DFT results

r²SCAN+rVV10 run on F6 Ir1 Na2 (P3̄1m, No. 162) (remark: other calculations of this phase find no net moment) finished: total magnetic moment per formula unit = 1.00 μB
DFT-HSE06 run on Al1 Ga1 Li2 Se4 (I4̄, No. 82) finished: total magnetic moment per formula unit = 0.00 μB
DFT-r2SCAN run on Co3IrNi4 (P4/mmm) (remark: another spin order may be lower) finished: total magnetic moment per formula unit = 9.10 μB
DFT-r2SCAN run on Bi1 Nb1 O4 (P1̄, No. 2) finished: total magnetic moment per formula unit = 0.00 μB
DFT-r2SCAN run on Ag1 O3 Zr1 (P1̄, No. 2) finished: total magnetic moment per formula unit = 0.00 μB
DFT-r2SCAN run on LaMgSi (Pnma) finished: total magnetic moment per formula unit = 0.00 μB
DFT-r2SCAN run on Nd1 O3 Tb1 (P3m1, No. 156) (remark: 4f moments left out) finished: total magnetic moment per formula unit = 0.00 μB
DFT-r2SCAN run on Li2LaCoH8 (P-3m1) finished: total magnetic moment per formula unit = 0.00 μB